With r2SCAN, we obtain for Ag$_3$Ti$_4$ in I4/mmm a bulk modulus B of 116 GPa.

With r2SCAN, we obtain for Er$_2$OS$_2$ in P2$_1$/c an electron Fröhlich coupling constant of 3.26, a stabilisation energy of the electron polaron of 149 meV, a conduction-band polaron mass of 5.6 mₑ, a Fröhlich coupling constant α for holes of 2.01 and a polaronic binding energy of a hole of 91 meV.